Calculated properties

r²SCAN+U run on SrFe(AsO4)2 (No. 12) finished: Curie-Weiss temperature θCW = -44 K
r2SCAN run on La3NiPt2 intermetallic (No. 62) finished: La 5d orbital occupancy per atom = 2.1, EF-referenced center of mass of the occupied La 5d partial DOS = -2.41 eV, La 4f orbital occupancy per atom = 0.2, EF-referenced center of mass of the occupied La 4f partial DOS = -2.26 eV, Ni 3d orbital occupancy per atom = 8.9, EF-referenced center of mass of the occupied Ni 3d partial DOS = -1.72 eV
r2SCAN run on PrMg5Hg2 intermetallic (No. 71) finished: electrical resistivity at 300 K = 15.3 uOhm cm
HSE06 run on CrHP2O7·7H2O (No. 2) finished: calculated band gap Eg = 5.70 eV
r²SCAN+rVV10 run on P6/mmm MgB2(0001) on P6/mmm LaZn5(0001) finished: ideal work of separation = 4.00 J/m², smallest cross-interface atomic separation = 2.37 Å, contact potential difference Φ(MgB2) − Φ(LaZn5) = 2.18 eV
r2SCAN run on calcium magnesium nickel arsenide (Ca2MgNi3As4) (No. 115) finished: worst-axis ρ0λ = 46.6 ×10⁻¹⁶ Ω m²
r2SCAN run on La6Ni6P17 (I-43m) finished: electrical resistivity at 300 K = 91.0 uOhm cm
PBEsol run on Cu2ZnSnS4 (I-42m), Hf substituting for Zn, 1 in 4 finished: ΔE_sub = -0.51 eV
r2SCAN run on CuInO(PO4) (No. 62), temperature: 300 K finished: CV = 2.44 MJ/(m³ K)
PBEsol run on La6CuAuAl6Si4 (P-62m), +1.5% biaxial strain in the (0001) plane finished: density of states within about 0.4 eV of the Fermi energy = 0.481 states/eV per atom, E_strain = 3.677 meV per atom, average in-plane stress (tensile positive) = 1.789 GPa
HSE06 run on IGZO (No. 160), substitutional vanadium on the gallium site finished: 0–0 transition energy for electron capture starting from charge state +2 = 1.92 eV, reorganization energy for electron capture by the q = +2 defect = 0.90 eV, average phonon energy for electron capture in charge state +2 = 93 meV, lower bound to the Huang-Rhys S factor for electron capture at a centre in charge state +2 = 9.7, classical energy barrier to non-radiative electron capture by the defect in charge state +2 = 0.29 eV, Eem (radiative e⁻ capture, initial charge +2) = 1.02 eV
HSE06 run on cesium erbium zinc selenide (CsErZnSe3) (No. 63), cesium antisite on the erbium site (Cs_Er) (remark: further charges may be stable; 4f levels left out) finished: (0/2−) CTL above the VBM = 1.00 eV, (0/2−) CTL below the CBM = 2.05 eV
r2SCAN run on silver copper oxide (Ag4Cu5O10) (No. 2) finished: crystal density = 6.51 g/cm3, E_hull (compound itself excluded from the hull) = 45 meV per atom, crystal binding energy relative to isolated atoms = 3.59 eV per atom, DOS at the Fermi level = 0.37 per eV per atom
r²SCAN with HSE06 band edges run on scandium dioxide (No. 12), substitutional nitrogen on the oxygen site (N_O), 4i site at (0.4, 0, 0.55) (remark: further charges may be stable) finished: emission FWHM at 300 K for electron capture in charge state 0 = 0.71 eV
r²SCAN with HSE06 band edges run on silver fluorophosphate (No. 15), vacant silver site (Va_Ag), 4a (0, 0, 0), allowed μi giving the lowest defect ΔHf (remark: further charges may be stable) finished: midgap formation energy = 0.49 eV
HSE06 + SOC run on In0.625Ga0.375As0.5P0.5/In0.4375Al0.5Ga0.0625As heterostructure, pseudomorphic on InP(001) finished: conduction-band edge of In0.4375Al0.5Ga0.0625As above that of In0.625Ga0.375As0.5P0.5 = 0.314 eV, valence-band edge of In0.625Ga0.375As0.5P0.5 above that of In0.4375Al0.5Ga0.0625As = 0.101 eV, calculated bandgap of In0.625Ga0.375As0.5P0.5 = 0.980 eV, calculated bandgap of In0.4375Al0.5Ga0.0625As = 1.40 eV
r²SCAN + SOC run on rubidium telluride (Rb2Te2) (No. 189) finished: spin-orbit-induced spin splitting in the valence band = 0.00 meV, conduction-band spin splitting = 0.00 meV
r²SCAN+D3(BJ) run on PtTa2S2Se4 (No. 156) finished: cell volume per atom = 21.6 Å3/atom
HSEsol run on Cd3HgS2Te2 (No. 156), +1% [0001] uniaxial strain finished: calculated minimum direct band gap = 0.407 eV, E_strain = 0.104 meV per atom, uniaxial stress σ (positive in tension) = 0.652 GPa
PBEsol run on TaPt intermetallic (No. 63), -3% biaxial strain parallel to (010) finished: lowest ω_opt(Γ) (< 0 if imaginary) = 84.45 cm^-1
r2SCAN run on Y2ScRhPd2Sn3 (Amm2) finished: average interband ε₂ between 800 and 2500 nm = 14
PBEsol run on K2Ca2PAs (No. 99) finished: lowest ω_opt(Γ) (< 0 if imaginary) = 48.77 cm^-1, relative permittivity εr (electronic contribution, averaged over directions) = 5.738, static refractive index n(0) averaged over directions = 2.395
r²SCAN+rVV10 run on LiGa(NH2)4 (No. 14) finished: Ga 4s orbital occupancy per atom = 0.8, gallium 4s band centre (filled states only, valence band top at zero) = -6.94 eV, Ga 4p orbital occupancy per atom = 1.0, gallium 4p band centre (filled states only, valence band top at zero) = -2.83 eV, N 2p orbital occupancy per atom = 4.4, nitrogen 2p band centre (filled states only, valence band top at zero) = -3.06 eV
r²SCAN+rVV10 run on potassium strontium scandium bromide (KSrScBr6) (No. 163) finished: mean Bader atomic volume of potassium = 22.1 Å^3, mean Bader atomic volume of strontium = 19.7 Å^3, mean Bader atomic volume of scandium = 10.4 Å^3, mean Bader atomic volume of bromine = 42.8 Å^3